## BeZnGe2As4 (No. 121), V_Be defect, in the growth that favours it most
r2SCAN with HSE06 band edges results
remark: further charges may be stable
formation energy with Fermi level in mid gap: 1.73 eV